Computed values

Within r2SCAN, Zn₃Ta₂O₈ (space group C2/c) is found to have a shortest Ta–O bond length of 1.89 Å and a shortest Zn–O bond length of 1.92 Å.